DFT results

According to DFT (r2SCAN), NaAmO2 in I41/amd has an E_above_hull of 0.0 meV/atom, a cohesive energy per atom of 4.86 eV atom⁻¹, an electronic DOS g(E<sub>F</sub>) of 0.39 per eV per atom, a bare Sommerfeld coefficient of 3.64 mJ/(mol K²), a D<sub>calc</sub> of 8.39 g/cm3 and a DFT+SOC formation energy of -2.641 eV atom⁻¹.
According to r²SCAN+rVV10, amorphous Si54H34N12 at 2.168 g/cm³ (remark: a learned potential made the glass) has a S<sub>vib</sub> at T = 300 K of 1.61 k_B per atom and a zero point energy E<sub>ZP</sub> of 126 meV/atom.
According to DFT (r2SCAN), Zr<sub>5</sub>NiSn<sub>3</sub> in P6<sub>3</sub>/mcm has an E_above_hull of 27 meV/atom, a cohesive energy per atom of 5.38 eV atom⁻¹, an electronic DOS g(E<sub>F</sub>) of 0.89 per eV per atom, a bare Sommerfeld coefficient of 18.81 mJ/(mol K²), a D<sub>calc</sub> of 7.64 g/cm3 and a DFT+SOC formation energy of -0.617 eV atom⁻¹.
According to r²SCAN, harmonic, at constant volume, OsGa<sub>3</sub> in P4<sub>2</sub>/mnm has a harmonic heat capacity at 298 K by r2SCAN of 94.0 J/(mol K).
According to DFT (r2SCAN), Ca6IrPt in P-31c has an E_above_hull of 53 meV/atom, a cohesive energy per atom of 3.60 eV atom⁻¹, an electronic DOS g(E<sub>F</sub>) of 0.51 per eV per atom, a bare Sommerfeld coefficient of 9.68 mJ/(mol K²), a D<sub>calc</sub> of 3.83 g/cm3 and a DFT+SOC formation energy of -0.406 eV atom⁻¹.
At the PBEsol+DMFT level, WCoGe in P6<sub>3</sub>mc shows an electronic specific-heat coefficient γ of 7.569 mJ/(mol K²).
At the DFT (r2SCAN) level, Co–B–P metallic glass (66 at.% Co, 10 at.% B and 24 at.% P) (remark: a learned potential made the glass) shows a S<sub>vib</sub> at T = 300 K of 2.95 k_B per atom and a zero point energy E<sub>ZP</sub> of 49.0 meV/atom.
At the DFT (r2SCAN) level, HfCoNiAl in F-43m shows an E_above_hull of 3 meV/atom, a cohesive energy per atom of 5.43 eV atom⁻¹, an electronic DOS g(E<sub>F</sub>) of 0.20 per eV per atom, a bare Sommerfeld coefficient of 1.88 mJ/(mol K²), a D<sub>calc</sub> of 9.65 g/cm3 and a DFT+SOC formation energy of -0.602 eV atom⁻¹.
At the r²SCAN+rVV10 level, InOCl in Pmmn shows a vibrational contribution to the entropy at 50 K of 9.0 J/(mol K), a vibrational contribution to the entropy at 100 K of 26.1 J/(mol K), a vibrational contribution to the entropy at 200 K of 57.6 J/(mol K), a vibrational contribution to the entropy at 298 K of 81.3 J/(mol K), a vibrational contribution to the entropy at 600 K of 129.3 J/(mol K) and a vibrational contribution to the entropy at 1000 K of 166.5 J/(mol K).
At the DFT (r2SCAN) level, FePd<sub>5</sub>Cu<sub>4</sub> in P4/mmm shows an E_above_hull of 14 meV/atom, a cohesive energy per atom of 4.22 eV atom⁻¹, an electronic DOS g(E<sub>F</sub>) of 0.36 per eV per atom, a bare Sommerfeld coefficient of 8.6 mJ/(mol K²) and a D<sub>calc</sub> of 10.47 g/cm3.
According to DFT (r2SCAN), TaNb<sub>5</sub>Rh<sub>2</sub> in P-4m2 has an E_above_hull of 0.0 meV/atom, a cohesive energy per atom of 6.70 eV atom⁻¹, an electronic DOS g(E<sub>F</sub>) of 0.51 per eV per atom, a bare Sommerfeld coefficient of 9.68 mJ/(mol K²), a D<sub>calc</sub> of 10.37 g/cm3 and a DFT+SOC formation energy of -0.327 eV atom⁻¹.
According to DFT (PBEsol), GaSiP in R3m has an entropy S at T = 298.15 K of 71.43 J/(mol K).
According to PBEsol+DMFT, MgRuIn in Pmmm has an electronic specific-heat coefficient γ of 6.702 mJ/(mol K²).
According to r²SCAN+U, quasi-harmonic to first order, at constant pressure, with the electrons' part, if any, wolframite-type MnMoO<sub>4</sub> has an isobaric heat capacity Cp at 300 K from r2SCAN with a Hubbard U correction of 114.0 J/(mol K). Measurements on MnMoO4 (C2/m) find a heat capacity of 124.1 J/(mol K) (298 K).
At the DFT (r2SCAN) level, A-site-ordered perovskite NaCu<sub>3</sub>Ru<sub>4</sub>O<sub>12</sub> shows an E_above_hull of 0.0 meV/atom, a cohesive energy per atom of 4.73 eV atom⁻¹, an electronic DOS g(E<sub>F</sub>) of 0.25 per eV per atom, a bare Sommerfeld coefficient of 12.0 mJ/(mol K²) and a D<sub>calc</sub> of 6.69 g/cm3.
At the PBEsol+DMFT level, CoSn<sub>2</sub> in I4/mcm shows an electronic specific-heat coefficient γ of 4.971 mJ/(mol K²).
At the PBEsol+DMFT level, V<sub>2</sub>MoSe<sub>4</sub>Te<sub>2</sub> in P3m1 (on the lattice of Ta2MoSe4Te2) shows an electronic specific-heat coefficient γ of 42.345 mJ/(mol K²).
According to DFT (r2SCAN), Hf<sub>3</sub>TiRh<sub>2</sub> in P4mm has an E_above_hull of 19 meV/atom, a cohesive energy per atom of 6.40 eV atom⁻¹, an electronic DOS g(E<sub>F</sub>) of 0.64 per eV per atom, a bare Sommerfeld coefficient of 9.06 mJ/(mol K²), a D<sub>calc</sub> of 12.31 g/cm3 and a DFT+SOC formation energy of -0.634 eV atom⁻¹.
At the PBEsol+DMFT level, Zr<sub>2</sub>Ru<sub>3</sub>NiSi<sub>2</sub>Ge in Amm2 shows an electronic specific-heat coefficient γ of 15.489 mJ/(mol K²).
According to PET-MAD, harmonic, on a structure that the potential relaxed and DFT didn't, RaRhCuH<sub>6</sub> in P6<sub>3</sub>/m has a MLIP ratio of the top to the bottom of the first phonon gap (1 if gapless) of 1.49, an E<sub>ZP</sub> (ML potential) of 132.3 meV/atom and a MLIP vibrational entropy S<sub>vib</sub> at 298 K of 175.5 J/(mol K).
According to DFT (r2SCAN), Mg<sub>6</sub>Cd<sub>2</sub>Ga in P-62m has an E_above_hull of 0.0 meV/atom, a cohesive energy per atom of 1.81 eV atom⁻¹, an electronic DOS g(E<sub>F</sub>) of 0.35 per eV per atom, a bare Sommerfeld coefficient of 7.47 mJ/(mol K²) and a D<sub>calc</sub> of 3.89 g/cm3.
According to PBEsol+DMFT, Co<sub>2</sub>NiIn<sub>3</sub> in P4/mmm has an electronic specific-heat coefficient γ of 25.296 mJ/(mol K²).
According to DFT (r2SCAN), L12 Ni<sub>3</sub>Ge has a constant-volume heat capacity (Cv, 50 K) of 18.0 J/(mol K), a constant-volume heat capacity (Cv, 100 K) of 55.2 J/(mol K), a constant-volume heat capacity (Cv, 200 K) of 84.4 J/(mol K), a constant-volume heat capacity (Cv, 298 K) of 92.4 J/(mol K), a constant-volume heat capacity (Cv, 600 K) of 98.0 J/(mol K) and a constant-volume heat capacity (Cv, 1000 K) of 99.2 J/(mol K).
According to DFT (r2SCAN), Hf6ZnIn2 in P-62m has an E_above_hull of 40 meV/atom, a cohesive energy per atom of 5.11 eV atom⁻¹, an electronic DOS g(E<sub>F</sub>) of 0.74 per eV per atom, a bare Sommerfeld coefficient of 15.75 mJ/(mol K²), a D<sub>calc</sub> of 11.87 g/cm3 and a DFT+SOC formation energy of -0.177 eV atom⁻¹.
According to DFT (r2SCAN), Hf<sub>3</sub>InN in Cmcm has an E_above_hull of 0.0 meV/atom, a cohesive energy per atom of 6.22 eV atom⁻¹, an electronic DOS g(E<sub>F</sub>) of 0.41 per eV per atom, a bare Sommerfeld coefficient of 4.85 mJ/(mol K²), a D<sub>calc</sub> of 12.47 g/cm3 and a DFT+SOC formation energy of -0.965 eV atom⁻¹.
According to PBEsol, harmonic, at constant volume, D03 Fe<sub>3</sub>Al has an isochoric heat capacity at T = 298 K from harmonic lattice dynamics (DFT-PBEsol) of 88.4 J/(mol K).
At the PBEsol+DMFT level, Ta<sub>4</sub>MoIr<sub>3</sub> in I4/mmm shows an electronic specific-heat coefficient γ of 16.080 mJ/(mol K²).
At the r²SCAN+rVV10 level, amorphous Ge22Se66S7Te5 (remark: a learned potential made the glass) shows a S<sub>vib</sub> at T = 300 K of 4.87 k_B per atom and a zero point energy E<sub>ZP</sub> of 28.6 meV/atom.
At the PBEsol+DMFT level, VFeCoSi in F-43m shows an electronic specific-heat coefficient γ of 42.80 mJ/(mol K²).
According to DFT (r2SCAN), La<sub>2</sub>Y<sub>3</sub>Au<sub>4</sub> in P2<sub>1</sub>/c has an E_above_hull of 24 meV/atom, a cohesive energy per atom of 4.59 eV atom⁻¹, an electronic DOS g(E<sub>F</sub>) of 1.01 per eV per atom, a bare Sommerfeld coefficient of 21.42 mJ/(mol K²), a D<sub>calc</sub> of 9.23 g/cm3 and a DFT+SOC formation energy of -0.863 eV atom⁻¹.
At the DFT (r2SCAN) level, crystalline Pd<sub>5</sub>Bi<sub>2</sub> shows a relative volume of formation of -14.78 %, a formation enthalpy ΔH<sub>f</sub> of -179.97 kJ/mol, a formation energy relative to competing phases of -5.60 kJ/mol, a Young's modulus E of 79.900 GPa, a bulk modulus of 124.4 GPa and a modulus of rigidity of 28.7 GPa.
According to DFT (PBEsol), SnGeSi<sub>2</sub>O<sub>8</sub> in C2/m has a lowest zone-centre optic mode frequency (negative when imaginary) of 149.9 1/cm, an average high-frequency dielectric constant of 3.984, a direction-averaged CLTE at 300 K of 4.696 ppm/°C, an average Grüneisen parameter at 300 K of 1.178, a heat capacity C<sub>p</sub> at 300 K of 198.1 J/(mol K) and an entropy S at T = 298.15 K of 150.1 J/(mol K).